First-principles data

r²SCAN run on Mn₉Au₂Al₅ in #99 finished: unit cell volume (16 atoms) = 229.4 Å³
LDA run on RbKRe4As4 in C2/m finished: unit cell volume = 425.6 Å³, number of formula units Z = 2, volume per atom = 21.28 Å³